Simulation summary

Calculations on K3IrH6 (space group Fm-3m) with DFT (r2SCAN) yield a cohesive energy including spin-orbit coupling of 2.76 eV per atom. With DFT (r2SCAN), we obtain for Ca2RhTaO6 (space group P21/c) a cohesive energy including spin-orbit coupling of 6.15 eV per atom.